Computed values

crystal	symmetry	case	method	remark	result	measured
Sc$_{3}$CaN	Pm$\bar{3}$m, no. 221	-	HSE06	-	volume 20.6 Å³/atom	-
La3CoBi	Cmmm	-	r2SCAN+rVV10	-	field gradient Vzz (Co) 8.06 ×10²¹ V/m²; field gradient's asymmetry (Co) 0.29; quadrupole coupling size (Co) 81.8 MHz; highest NQR line (Co) 17.4 MHz; field gradient Vzz (Bi) 10.3 ×10²¹ V/m²; field gradient's asymmetry (Bi) 0.52	-
GaAu$_{3}$Ca(100)	Pa$\bar{3}$, no. 205	Au-terminated, with CaGa beneath	r2SCAN	-	tensile surface stress averaged over directions 1.6 N/m	-
CdSiAs$_{2}$	Pmn2$_{1}$, no. 31	-	MS-B86bl	-	density of states within about 0.4 eV of the Fermi level 0.111 states/eV per atom	-
Cu2HgGeTe2Se2	C2	-	r2SCAN+rVV10	-	field gradient Vzz (Cu) -1.40 ×10²¹ V/m²; field gradient's asymmetry (Cu) 0.37; quadrupole coupling size (Cu) 7.44 MHz; highest NQR line (Cu) 3.80 MHz; field gradient Vzz (Ge) -1.33 ×10²¹ V/m²	-
Bi$_{4}$Ni$_{4}$Ti$_{3}$	I$\bar{4}$2m, no. 121	-	r2SCAN	-	elastic constant (C11) 183 GPa; elastic constant (C12) 74.7 GPa; elastic constant (C13) 72.7 GPa; elastic constant (C33) 177 GPa; elastic constant (C44) 54.6 GPa; elastic constant (C66) 58.2 GPa	-
VBO$_{4}$	Pnma, no. 62	-	r2SCAN+rVV10	-	density 2.87 g/cm³; energy above competing phases 47 meV/atom; cohesive energy 6.26 eV/atom	-
InAg$_{16}$Sr$_{2}$	R3m, no. 160	-	r2SCAN	-	states at the Fermi level 0.35 per eV per atom	-
TiSrF$_{6}$	I4/m, no. 87	-	r2SCAN	-	volume 19.3 Å³/atom	-
NiCo$_{2}$Fe	P3m1, no. 156	-	MACE-MPA-0 (machine-learned potential)	-	elastic constant C44 54.83 GPa; Poisson's ratio (Hill average) 0.326	-
Eu3CdO	Pm-3m	-	r2SCAN+rVV10	-	electrons per atom (filled shells, Eu 5d) 1.5; band centre from the Fermi level (filled shells, Eu 5d) -1.91 eV; electrons per atom (filled shells, Eu 4f) 6.8; band centre from the Fermi level (filled shells, Eu 4f) -0.39 eV; electrons per atom (filled shells, Cd 4d) 9.9; band centre from the Fermi level (filled shells, Cd 4d) -8.63 eV	-
AsSeS	P21	holes	HSE06 + spin-orbit coupling	-	Seebeck coefficient at 600 K (doping 1e+18 per cm³) 645 μV/K; Seebeck coefficient at 600 K (doping 1e+19 per cm³) 448 μV/K; Seebeck coefficient at 600 K (doping 1e+20 per cm³) 260 μV/K; Seebeck coefficient at 600 K (doping 1e+21 per cm³) 98 μV/K	-
Hf(0001) on Ga-ended Ti2GaC(0001) (211 MAX structure)	-	-	r2SCAN+rVV10	this method failed its lab check	work of separation 3.84 J/m²; work of adhesion (at most twice the metal's surface energy) 3.84 J/m²	-
TiCaBaSe$_{4}$	P2$_{1}$/m, no. 11	-	SevenNet-0 (machine-learned potential)	-	volume 29.7 Å³/atom	-
HfRu2Zn	P4/mmm	-	r2SCAN	-	calculated band gap with spin-orbit coupling 0.00 eV	-
CrNi5Ir6	C2/m	-	r2SCAN	-	field gradient Vzz (Cr) -2.74 ×10²¹ V/m²; field gradient's asymmetry (Cr) 0.68; quadrupole coupling size (Cr) 9.96 MHz; highest NQR line (Cr) 5.35 MHz	-
face-centered cubic Pd(100) on top of hexagonal LaSeF(10$\bar{1}$0)	-	-	r2SCAN+rVV10	this method failed a lab check: work of separation	work of separation 0.562 J/m²	-
CdLiCs$_{2}$Sb$_{2}$	Ibam, no. 72	-	r2SCAN+rVV10	-	formation energy -0.55 eV/atom	-
C$_{12}$H$_{16}$Cl$_{2}$CuN$_{4}$O$_{2}$	P$\bar{1}$, no. 2	-	r2SCAN+rVV10	-	formation energy -0.21 eV/atom	-
PtCa$_{3}$LiO$_{6}$	R$\bar{3}$c, no. 167	-	r2SCAN	-	mean Bader charge (Li) 0.90 e; mean Bader charge (Ca) 1.59 e; mean Bader charge (Pt) 1.69 e; mean Bader charge (O) -1.23 e	-
LiNbO3-type TiMgO$_{3}$	R3c, no. 161	-	PBEsol	-	calculated band gap 3.47 eV	TiMgO3 (geikielite, R-3): band gap 3.7 eV
LaIrSn	P-62m	-	r2SCAN	-	reflectance (450 nm) 51 %; reflectance (550 nm) 47 %; reflectance (633 nm) 49 %; reflectance (650 nm) 47 %	-
SnAl$_{2}$Au$_{2}$	P6$_{3}$/mmc, no. 194	-	r2SCAN	-	volume 19.9 Å³/atom	-
schreibersite (NiFe$_{2}$P)	-	-	r2SCAN	-	states at the Fermi level 0.50 per eV per atom	-
Sc4Ru2Cu	R-3m	-	r2SCAN	-	interband ε2 (3 eV) 13; interband ε2 (5 eV) 11	-
C26H38N6S2	P-1	-	r2SCAN+rVV10	-	calculated least direct gap 3.70 eV	-
Ti5Pd6Sn	Immm	-	r2SCAN	-	net magnetic moment 0.42 μB/atom	-
Ga$_{3}$InP$_{2}$As$_{2}$	Pm, no. 6	-	PET-OMat-S (machine-learned potential)	-	lowest optical phonon at the zone centre (negative if imaginary) 39.41 cm⁻¹	-
Sn3SiO8	R-3	-	HSE06	-	calculated smallest direct gap 3.166 eV; hole mass (harmonic mean over directions) 1.822 m_e	-
BaZnBO$_{3}$F	P$\bar{6}$, no. 174	mobile electrons	HSE06 + spin-orbit coupling	-	Seebeck coefficient at 900 K (doping 1e+18 per cm³) -546 μV/K; Seebeck coefficient at 900 K (doping 1e+19 per cm³) -349 μV/K; Seebeck coefficient at 900 K (doping 1e+20 per cm³) -165 μV/K	-
Bi$_{2}$SnLa$_{4}$Te	I$\bar{4}$m2, no. 119	-	r2SCAN+rVV10	-	sunlight absorbed by an opaque piece 61 %; daylight through a 10 nm film 40 %; width of hyperbolic range 0.00 eV; mean interband ε2 from 800 to 2500 nm 15	-
VCo$_{3}$Se$_{2}$S$_{2}$	Cmm2, no. 35	-	r2SCAN	-	site moments (Se) 0.00 μB	-